Computed values

Within r2SCAN+rVV10 with HSE06 band edges, phosphorene/MoSi₂N₄ bilayer is found to have a CBM of phosphorene relative to MoSi₂N₄ of -0.232 eV.
Within r2SCAN+rVV10 with HSE06 band edges, SiH on PtO2 (remark: unreliable, as it has next to no gap) is found to have a CBM of SiH relative to PtO₂ of 1.90 eV.
Within r2SCAN+rVV10 with HSE06 band edges, SnSe₂/WSi₂N₄ bilayer (remark: unreliable, as it has next to no gap) is found to have a CBM of SnSe₂ relative to WSi₂N₄ of -2.07 eV.